With LDA, we obtain for monoclinic SrCaPb2TeS3 in Pm a unit cell volume of 214.3 Å³ and a number of atoms in the cell of 8.

Calculations on KBi2 in P63/mmc with PBE yield a unit cell volume (12 atoms) of 443.6 Å³.

Calculations on tetragonal IrRh2Co5 in I4/mmm with MACE-MPA-0 (machine-learned potential) yield a unit cell volume of 199.8 Å³ and a number of atoms in the cell of 16.

With HSE06+D3, we obtain for Li2BaSnSe4 in Ama2 a unit cell volume (32 atoms) of 838.4 Å³.

With r2SCAN, we obtain for orthorhombic RhPd14Sb in Amm2 a unit cell volume (32 atoms) of 485.8 Å³ and a volume per atom of 15.18 Å³.

Calculations on cubic HfNi4Sn in F-43m with r2SCAN yield a unit cell volume (Z = 4) of 320.2 Å³.

Calculations on cubic Ag3VTe4 in P-43m with PBEsol yield a unit cell volume of 246.4 Å³, a number of formula units Z of 1 and a volume per atom of 30.80 Å³.

Calculations on tetragonal Ti4MoPt in P4/mmm with r2SCAN yield a unit cell volume (6 atoms) of 95.98 Å³ and a volume per atom of 16.00 Å³.

With PET-OMat-S (machine-learned potential), we obtain for trigonal Cu2ClBr in P3m1 a unit cell volume (12 atoms) of 257.0 Å³.

Calculations on orthorhombic CaCuAs2 in Pnma with r2SCAN yield a unit cell volume (16 atoms) of 318.9 Å³.

Calculations on tetragonal GeGa2Te4 in I-4m2 with LDA yield a unit cell volume (Z = 2) of 368.4 Å³.

With PET-OMAD-S (machine-learned potential), we obtain for tetragonal Ir3Ge in I4/mcm a unit cell volume of 225.8 Å³ and a number of formula units Z of 4.

Calculations on 4H-NbSe2 with GFN1-xTB (tight binding) (remark: doubtful: it relaxed to a cell whose proportions differ from the given one's by over 8%) yield a unit cell volume (Z = 4) of 210.7 Å³ and a volume per atom of 17.56 Å³.

With HSE06, we obtain for TiRuPtAl in I-4m2 a unit cell volume of 113.7 Å³ and a number of atoms in the cell of 8.

Calculations on tetragonal CuCdGaS3 in P-4 with r²SCAN+rVV10 yield a unit cell volume (Z = 4) of 489.8 Å³ and a volume per atom of 20.41 Å³.

Calculations on cubic SrHF in F-43m with PET-MAD-S 1.6 (machine-learned potential) yield a unit cell volume of 193.9 Å³, a number of atoms in the cell of 12 and a volume per atom of 16.16 Å³.

Calculations on tetragonal Tl4O5Te in I4/m with r2SCAN yield a unit cell volume of 370.1 Å³, a number of atoms in the cell of 20 and a volume per atom of 18.50 Å³.

With r²SCAN+rVV10, we obtain for monoclinic Li3GeTeSe2 in P21/c a unit cell volume (Z = 4) of 648.5 Å³.

Calculations on triclinic CaMnBrCl5 in P1 with r²SCAN+rVV10 yield a unit cell volume (Z = 1) of 211.2 Å³.

Calculations on Ca5S4Se in C2/m with r2SCAN yield a unit cell volume of 476.0 Å³, a number of formula units Z of 2 and a volume per atom of 23.80 Å³.

Calculations on Sn3SiO8 in Cmmm with PBEsol yield a unit cell volume (24 atoms) of 264.4 Å³.

With PBEsol, we obtain for tetragonal NiCuAl in I4mm a unit cell volume of 70.19 Å³, a number of formula units Z of 2 and a volume per atom of 11.70 Å³.

Calculations on trigonal Ti2Sn2S5Se3 in P3m1 with rev-vdW-DF2 yield a unit cell volume of 267.4 Å³ and a number of atoms in the cell of 12.

Calculations on monoclinic Mg2BeS3 in Cc with r²SCAN-L yield a unit cell volume of 463.3 Å³ and a number of formula units Z of 4.